Simulation summary

| Formula | Space group | Case | Functional | Result | measured |
|---|---|---|---|---|---|
| V12Zn3Al | Pmmm | - | r2SCAN meta-GGA | mean net atomic charge of V from Bader analysis 0.31 e; mean net atomic charge of Zn from Bader analysis -1.10 e; mean net atomic charge of Al from Bader analysis -0.46 e | - |
| TlCdPuBr₆ | P3̄1c | - | r2SCAN+U | absolute local spin moment on Pu including SOC 4.65 μ_B; total ms (with SOC) 4.86 μB per formula unit | - |
| Ag6TaNbS8 | P-4m2 | at 300 K | r2SCAN+rVV10 | lattice thermal conductivity along the a axis within a single 100 nm grain 0.99 W/m-K; lattice thermal conductivity along the b axis within a single 100 nm grain 0.99 W/m-K; c-axis κph within one 100 nm crystallite 1.0 W/m-K | - |
| TiNbSn | Cmcm | - | r2SCAN meta-GGA | average volume per atom 18.7 Å³/atom | - |
| NaSnP | P6₃mc | at 300 kelvin | r2SCAN+rVV10 | lattice thermal conductivity along the a axis within a single 100 nm grain 3.7 W/m-K; lattice thermal conductivity along the b axis within a single 100 nm grain 3.7 W/m-K; c-axis κph within one 100 nm crystallite 1.1 W/m-K | - |
| Rb₂RuBrCl₅ | I4mm | - | r2SCAN+rVV10 shifted to the HSE06 gap | theoretical absorption onset energy minus bandgap 0.10 eV; threshold energy for direct absorption of 10 per micrometer 1.92 eV; absorption coefficient at 589 nm from direct transitions 1.3 per μm; ideal PCE at 0.5 μm absorber thickness (direct transitions only) 19.1 % | - |
| Sr₂ZnAsP | Cmc2₁ | at 300 kelvin | r2SCAN+rVV10 | median heat-carrier speed in the most thermally conductive direction 1.6 km s⁻¹; τ_median of heat carriers along the axis of largest κ 2.6 ps | - |
| Hf₂Ni | C2/m | - | r2SCAN meta-GGA | CIELAB lightness L* 79; a* value 1; CIELAB yellow-blue coordinate b* 2; CIELAB chroma C* 3 | - |
| Y₃Pd₄As₄ | Immm | - | r2SCAN meta-GGA | product of resistivity and electron mean free path along the least favourable axis 56.8 ×10⁻¹⁶ Ω m² | - |
| NiPd2Al3 | P4/mmm | - | r2SCAN meta-GGA | mean net atomic charge of Ni from Bader analysis -1.79 e; mean net atomic charge of Pd from Bader analysis -1.80 e; mean net atomic charge of Al from Bader analysis 1.80 e | - |
| BaAgAuSiTe4 | C2 | - | r2SCAN+rVV10 | energy above the ground-state hull 33 meV atom⁻¹; crystal binding energy relative to isolated atoms 3.60 eV per atom; volumetric mass density 6.37 g/cm³; SOC-corrected formation energy -0.584 eV per atom | - |
| zinc blende boron phosphide | F4̄3m | - | PBE+D3 | highest Γ phonon frequency (with NAC) 828 cm⁻¹; LO phonon frequency at Γ 828 cm⁻¹ | zone-centre LO phonon = 828.9 cm⁻¹ (zincblende, 298 K, Raman scattering) |